Lu2Hf5O13 in C2, monoclinic was studied in HSE06 hybrid DFT, where its total magnetic moment per formula unit equals 0.00 μB.
La5Zn2Al in I4/mcm was studied in r2SCAN meta-GGA, where its net magnetic moment equals 0.35 μB/formula unit.